Calculated properties

YZrPt2 [P21/m] | r2SCAN | hull distance: 21 meV/atom | cohesive energy of the solid: 6.55 eV atom⁻¹ | total DOS at the Fermi energy: 0.72 per eV per atom | γ_band: 6.76 mJ/(mol K²) | mass per unit volume: 11.48 g/cm³ | heat of formation with spin-orbit effects included: -1.243 eV atom⁻¹
LaY3Bi4 [Cmmm] | r²SCAN+rVV10 | hull distance: 11 meV/atom | cohesive energy of the solid: 4.60 eV atom⁻¹ | total DOS at the Fermi energy: 0.11 per eV per atom | γ_band: 2.08 mJ/(mol K²) | mass per unit volume: 7.94 g/cm³ | heat of formation with spin-orbit effects included: -1.155 eV atom⁻¹